tetragonal FeNiAl₂ (P4/mmm) by HSE12s -> cell volume V 45.69 Å³, number of formula units Z 1, volume per atom 11.42 Å³